First-principles data

crystal & space group & functional & birefringence & refractive index \\
\hline
tetragonal Be$_2$SbI & No. 122 & r2SCAN, of the electrons alone, at long wavelengths & 0.009 & 2.670 \\